DFT results

r2SCAN run on YbAl2Ge2 [P-3m1], (10-10) surface, half a plane of Yb termination above AlGe finished: workfunction = 2.85 eV
r2SCAN run on Pr3AsSe2 [Immm], (010) surface finished: workfunction = 2.71 eV